formula, space group, theory, remark, result
HfTaFe, "I4mm, no. 107", r2SCAN+SOC, -, "orbital moments (spins along c, Ta) -0.023 μB; orbital moments (spins along c, Fe) 0.026 μB; orbital moments (spins along [110], Fe) 0.039 μB"
Mg4InSn, "P4/mmm, no. 123", r²SCAN, -, "electrons per atom (filled shells, In 5s) 1.6; band centre from the Fermi level (filled shells, In 5s) -5.82 eV; electrons per atom (filled shells, In 5p) 3.9; band centre from the Fermi level (filled shells, In 5p) -1.78 eV; electrons per atom (filled shells, Sn 5s) 1.7; band centre from the Fermi level (filled shells, Sn 5s) -7.62 eV"
CsPbBiCl6, "P312, no. 149", r2SCAN+rVV10, -, mean electron mass 0.94 m_e
Zr8NiCu3, "P4/mmm, no. 123", r²SCAN, -, volume 19.1 Å³/atom
Ruddlesden-Popper Ba3Zr2S7, "I4/mmm, no. 139", HSE06+SOC, -, "undoped Seebeck coefficient (a, 600 K) -910 μV/K; undoped Seebeck coefficient (a, 900 K) -608 μV/K; undoped Seebeck coefficient (c, 600 K) 1258 μV/K; undoped Seebeck coefficient (c, 900 K) 921 μV/K"
BeGe2Sb2, "C2/m, no. 12", r²SCAN, -, density 5.32 g/cm³; energy above competing phases 25 meV/atom; cohesive energy 3.31 eV/atom; states at Fermi level 0.02 per eV per atom
ZrO2, "P4_2/nmc, no. 137", PBEsol, doubtful, mean Grüneisen parameter at 300 K 2.163
ordered Ga0.75Al0.25N, "I-42m, no. 121", r²SCAN, -, lowest optical phonon at the zone centre (negative if imaginary) 209.4 cm⁻¹; mean lattice thermal conductivity at 300 K 118.3 W/(m K); lattice thermal conductivity across the c axis at 300 K 118.8 W/(m K); lattice thermal conductivity along the c axis at 300 K 117.4 W/(m K); mean lattice thermal conductivity at 300 K with a single isotope of each element 129.8 W/(m K)
ZrTiBi, "Cmcm, no. 63", r²SCAN, -, magnetisation 0.17 T; spin polarisation at Fermi level 1 %
AlOF, Pmmn, r²SCAN, -, smallest cell that fits Ge(001) within 2% 145 Å²; strain at the best simple match to Ge(001) 10.1 %
LiVCl3, "C2/m, no. 12", r2SCAN+U, -, field gradient Vzz (Li) -0.051 ×10²¹ V/m²; field gradient's asymmetry (Li) 0.79; quadrupole coupling size (Li) 0.050 MHz; highest NQR line (Li) 0.027 MHz; field gradient Vzz (V) -0.77 ×10²¹ V/m²; field gradient's asymmetry (V) 0.16
AgPd2Se4, Fd-3m, r²SCAN, -, unscreened plasma energy of free electrons 2.63 eV; lowest plasmon 17.74 eV; sunlight absorbed by an opaque piece 49 %; daylight through a 10 nm film 29 %; mean interband ε2 from 800 to 2500 nm 19